Calculated properties

Calculations on Li$_3$Pt$_4$H$_{12}$ in Im-3m with r2SCAN yield a cell volume (38 atoms) of 336.7 Å³. With r2SCAN, we obtain for Na3SF in Pm-3m a cell volume (Z = 1) of 84.20 Å³ and a volume per atom of 16.84 Å³. With r2SCAN, we obtain for CrTiN$_2$ in R-3m a cell volume (hexagonal axes, 12 atoms) of 110.0 Å³ and a volume per atom of 9.170 Å³. Calculations on Ni4SiGe3 in Pm with LDA yield a cell volume of 99.94 Å³, a number of atoms in the cell of 8 and a volume per atom of 12.49 Å³. Calculations on In2TeSe in R3m with PET-MAD-S 1.6+D3(BJ) (machine-learned potential) yield a cell volume (hexagonal axes) of 386.4 Å³ and a number of formula units Z of 3. With SevenNet-0 (machine-learned potential), we obtain for Hf$_3$Mo$_3$C$_2$N$_4$ in P-3m1 a cell volume of 136.7 Å³ and a number of atoms in the cell of 12. With r2SCAN+U+rVV10, we obtain for SrCu$_3$Mn$_4$O$_{12}$ in Im-3 a cell volume (40 atoms) of 377.6 Å³. With CHGNet 0.3.0+D3(BJ) (machine-learned potential), we obtain for HfZr$_3$O$_8$ in Amm2 a cell volume of 272.2 Å³ and a number of formula units Z of 2. With r2SCAN+rVV10, we obtain for La6SbAs5 in C2/m a cell volume of 727.7 Å³ and a number of formula units Z of 2. With revPBE+D3, we obtain for Fe2(SeO3)3 in P63/m (remark: D3 may have made this false) a cell volume (28 atoms) of 396.5 Å³. With HSEsol, we obtain for ScCl$_3$ in R-3 a cell volume (hexagonal axes, Z = 6) of 666.2 Å³ and a volume per atom of 27.76 Å³. Calculations on Sr$_6$TaSe$_8$ in Fm-3m with PBEsol yield a cell volume (Z = 4) of 1819 Å³. With PET-MAD-S 1.6 (machine-learned potential), we obtain for La$_2$CdTe$_4$ in I-42d a cell volume of 911.3 Å³, a number of formula units Z of 4 and a volume per atom of 32.55 Å³. With HSE06, we obtain for Fe$_6$Al$_3$VSi$_2$ in Cmmm a cell volume (24 atoms) of 259.0 Å³. With r2SCAN, we obtain for NdScCr2B8 in Amm2 a cell volume (24 atoms) of 235.2 Å³ and a volume per atom of 9.800 Å³. Calculations on Ho$_6$WO$_{12}$ in R-3 with r2SCAN yield a cell volume (hexagonal axes) of 755.2 Å³ and a number of atoms in the cell of 57.